Computed values

Q: What does r2SCAN give for IrTl3F6 (Immm, No. 71)?
A: The nearest neighbours (Ir–F) is 2.01 Å and the nearest neighbours (Tl–F) is 2.63 Å.

Task: estimate the r2SCAN result for Al4Pt3NiY2 (P-4m2, No. 115).
Answer: nearest neighbours (Ni–Al) 2.44 Å, nearest neighbours (Pt–Al) 2.44 Å and nearest neighbours (Y–Pt) 3.16 Å

Task: estimate the r2SCAN+rVV10 result for RhAg6Cl12 (R-3, No. 148).
Answer: nearest neighbours (Rh–Cl) 2.33 Å and nearest neighbours (Ag–Cl) 2.47 Å

Task: estimate the r2SCAN result for Fe2Ti4Si5 (Ibam, No. 72).
Answer: nearest neighbours (Fe–Si) 2.40 Å, nearest neighbours (Si–Si) 2.44 Å and nearest neighbours (Ti–Si) 2.45 Å

Q: What does r2SCAN+rVV10 give for Rb2K3AgP2 (P63/mmc)?
A: The nearest neighbours (Ag–P) is 2.41 Å, the nearest neighbours (K–P) is 3.18 Å, the nearest neighbours (K–Ag) is 3.34 Å and the nearest neighbours (Rb–P) is 3.36 Å.

Task: estimate the r2SCAN result for Be15Ni2Hf2 (R-3m, No. 166).
Answer: nearest neighbours (Be–Be) 2.12 Å, nearest neighbours (Ni–Be) 2.28 Å and nearest neighbours (Hf–Ni) 2.61 Å

Task: estimate the r2SCAN+U result for CuSbBO5 (C2/c, No. 15).
Answer: nearest neighbours (B–O) 1.45 Å, nearest neighbours (Cu–O) 1.91 Å and nearest neighbours (Sb–O) 1.95 Å

Q: What does r2SCAN give for Zn11Gd3 (Immm, No. 71)?
A: The nearest neighbours (Zn–Zn) is 2.49 Å and the nearest neighbours (Gd–Zn) is 3.03 Å.

Task: estimate the r2SCAN result for ZnMo2Ti6 (C2/m, No. 12).
Answer: nearest neighbours (Mo–Mo) 2.63 Å, nearest neighbours (Ti–Mo) 2.66 Å and nearest neighbours (Ti–Zn) 2.74 Å

Task: estimate the r2SCAN+U result for RhFeNa2O4 (P2/m, No. 10).
Answer: nearest neighbours (Fe–O) 2.05 Å, nearest neighbours (Rh–O) 2.07 Å and nearest neighbours (Na–O) 2.33 Å

Q: What does r2SCAN give for Ti2CBi (P6_3/mmc, No. 194)?
A: The nearest neighbours (Ti–C) is 2.16 Å and the nearest neighbours (Ti–Bi) is 3.03 Å.

Q: What does r2SCAN give for FeCaOSe (Pnma, No. 62)?
A: The nearest neighbours (Fe–O) is 1.89 Å, the nearest neighbours (Ca–O) is 2.32 Å and the nearest neighbours (Fe–Se) is 2.57 Å.

Task: estimate the r2SCAN+rVV10 result for C18H16O2 (P2_1/c, No. 14).
Answer: nearest neighbours (C–H) 1.08 Å, nearest neighbours (C–O) 1.22 Å and nearest neighbours (C–C) 1.39 Å

Task: estimate the r2SCAN+rVV10 result for C14H12Cl2N2 (P2_1/c, No. 14).
Answer: nearest neighbours (C–H) 1.08 Å, nearest neighbours (N–N) 1.26 Å, nearest neighbours (C–C) 1.38 Å, nearest neighbours (C–N) 1.40 Å and nearest neighbours (C–Cl) 1.73 Å

Q: What does r2SCAN+rVV10 give for C4H6EuN3O7 (P3_221, No. 154)?
A: The nearest neighbours (O–H) is 0.96 Å, the nearest neighbours (C–O) is 1.25 Å, the nearest neighbours (N–N) is 1.32 Å, the nearest neighbours (C–N) is 1.35 Å and the nearest neighbours (Eu–O) is 2.34 Å.

Task: estimate the r2SCAN+rVV10 result for Sb2O3 (C2/m).
Answer: nearest neighbours (Sb–O) 1.95 Å

Task: estimate the r2SCAN+rVV10 result for ErTbSe2Br2 (Pmm2, No. 25).
Answer: nearest neighbours (Er–Br) 2.78 Å, nearest neighbours (Tb–Br) 2.81 Å, nearest neighbours (Er–Se) 2.82 Å and nearest neighbours (Tb–Se) 2.82 Å

Task: estimate the r2SCAN result for SrSc4O6 (Cmcm).
Answer: nearest neighbours (Sc–O) 2.03 Å and nearest neighbours (Sr–O) 2.44 Å

Q: What does r2SCAN give for Co2Sr2LiN3 (C2/c, No. 15)?
A: The nearest neighbours (Co–N) is 1.82 Å, the nearest neighbours (Li–N) is 1.98 Å and the nearest neighbours (Sr–N) is 2.54 Å.

Q: What does r2SCAN give for Sn2Ir2Y (P4/nmm, No. 129)?
A: The nearest neighbours (Ir–Sn) is 2.55 Å and the nearest neighbours (Y–Sn) is 3.32 Å.

Q: What does r2SCAN give for SnCu5U (P6_3/mmc, No. 194)?
A: The nearest neighbours (Cu–Cu) is 2.48 Å, the nearest neighbours (Cu–Sn) is 2.64 Å and the nearest neighbours (U–Cu) is 2.86 Å.

Q: What does r2SCAN give for SnAg2La2 (P4/mbm, No. 127)?
A: The nearest neighbours (Ag–Ag) is 2.74 Å, the nearest neighbours (Ag–Sn) is 3.07 Å and the nearest neighbours (La–Ag) is 3.11 Å.

Task: estimate the r2SCAN result for Zn3IrLa2 (Cm, No. 8).
Answer: nearest neighbours (Zn–Zn) 2.59 Å, nearest neighbours (Ir–Zn) 2.62 Å, nearest neighbours (La–Ir) 2.93 Å and nearest neighbours (La–Zn) 3.05 Å

Task: estimate the r2SCAN+rVV10 result for InMgAg2Te4 (I-4, No. 82).
Answer: nearest neighbours (Ag–Te) 2.75 Å, nearest neighbours (Mg–Te) 2.78 Å and nearest neighbours (In–Te) 2.80 Å

Task: estimate the r2SCAN result for BaGd2O4 (Pnma).
Answer: nearest neighbours (Gd–O) 2.28 Å and nearest neighbours (Ba–O) 2.73 Å

Task: estimate the r2SCAN+rVV10 result for CoTmCsS3 (Cmcm, No. 63).
Answer: nearest neighbours (Co–S) 2.27 Å, nearest neighbours (Tm–S) 2.68 Å and nearest neighbours (Cs–S) 3.49 Å

Task: estimate the r2SCAN result for Zn5Ag4Rh (P4/mmm, No. 123).
Answer: nearest neighbours (Rh–Zn) 2.57 Å and nearest neighbours (Ag–Zn) 2.72 Å

Q: What does r2SCAN give for Ag3ScY4 (Pmmm, No. 47)?
A: The nearest neighbours (Y–Ag) is 3.09 Å and the nearest neighbours (Y–Sc) is 3.17 Å.

Q: What does r2SCAN give for ZnCo6Ti5 (Immm, No. 71)?
A: The nearest neighbours (Ti–Co) is 2.52 Å and the nearest neighbours (Co–Zn) is 2.60 Å.

Task: estimate the r2SCAN+rVV10 result for C9H8N2O7S (P-1, No. 2).
Answer: nearest neighbours (C–C) 1.37 Å and nearest neighbours (O–S) 1.46 Å

Q: What does r2SCAN give for Nb4GeC2S (P-6m2, No. 187)?
A: The nearest neighbours (Nb–C) is 2.21 Å, the nearest neighbours (Nb–S) is 2.61 Å and the nearest neighbours (Nb–Ge) is 2.72 Å.

Q: What does r2SCAN give for Al3FeHf2 (R-3m, No. 166)?
A: The nearest neighbours (Fe–Al) is 2.58 Å and the nearest neighbours (Hf–Al) is 3.00 Å.